[r2SCAN] VCoGe in Pnma: density = 7.81 g/cm³, cohesive energy = 4.70 eV/atom
[r2SCAN+U] KCu2MnO6 in Cmcm, no. 63: density = 3.83 g/cm³, energy above competing phases = 72 meV/atom, states at Fermi level = 0.24 per eV per atom
[r2SCAN] Sc2HgH2 in I4/mmm, no. 139: density = 7.08 g/cm³, energy above competing phases = -45 meV/atom, cohesive energy = 3.33 eV/atom, states at Fermi level = 0.27 per eV per atom
[r2SCAN+rVV10] tetragonal ZrOS in P4/nmm: density = 5.64 g/cm³, cohesive energy = 6.81 eV/atom [measured: ZrOS (cubic, P213): density 4.87 g/cm³]
[r2SCAN] YHfCu2In in P4_2/mnm, no. 136: density = 8.88 g/cm³, energy above competing phases = 29 meV/atom, cohesive energy = 4.47 eV/atom, states at Fermi level = 0.33 per eV per atom
[optB86b-vdW] indium antimonate in P2_1/c, no. 14: density = 6.66 g/cm³ [measured: InSbO4 (tetragonal, P42/mnm): density 6.89 g/cm³ (calculated from lattice parameters)]
[PBE] lead metaborate in C222, no. 21: density = 6.84 g/cm³, energy above competing phases = 291 meV/atom, cohesive energy = 5.79 eV/atom [measured: PbB2O4 (phase not stated): density 5.598 g/cm³ (293 K, anhydrous)]
[r2SCAN] Li2Ga2O(BO3)2 in Ama2, no. 40: density = 3.08 g/cm³, energy above competing phases = 40 meV/atom, cohesive energy = 5.51 eV/atom
[PBEsol] GdFe5 in P6/mmm, no. 191: density = 8.923 g/cm³, mean distance to the nearest neighbour = 2.477 Å, lattice constant a = 4.914 Å, lattice constant c = 3.884 Å, mean distance from the Fe site to its first shell of neighbours = 2.422 Å [measured: a = 4.92, c = 4.11 Å (hexagonal)]
[r2SCAN] Co4PtP in P3m1, no. 156: density = 10.94 g/cm³, energy above competing phases = 226 meV/atom, cohesive energy = 4.73 eV/atom, states at Fermi level = 0.75 per eV per atom
[r2SCAN+rVV10] Li2Y4NiO8 in C2/m, no. 12: density = 4.97 g/cm³, energy above competing phases = 156 meV/atom, cohesive energy = 6.25 eV/atom
[r2SCAN] GdPd2Ga3 in P6/mmm, no. 191: density = 9.19 g/cm³, cohesive energy = 4.22 eV/atom, states at Fermi level = 0.35 per eV per atom
[r2SCAN] Cs2PbSn in C2, no. 5: density = 4.62 g/cm³, cohesive energy = 2.21 eV/atom
[r2SCAN] YPd2Be2 in I4/mmm: density = 7.04 g/cm³, cohesive energy = 4.58 eV/atom, states at Fermi level = 0.46 per eV per atom
[r2SCAN] ZrFeH4 in Cmc21: density = 5.78 g/cm³, energy above competing phases = 37 meV/atom, cohesive energy = 3.56 eV/atom, states at Fermi level = 0.18 per eV per atom
[r2SCAN+rVV10] SrGaSiH in P3m1, no. 156: density = 4.19 g/cm³, energy above competing phases = -22 meV/atom, cohesive energy = 3.56 eV/atom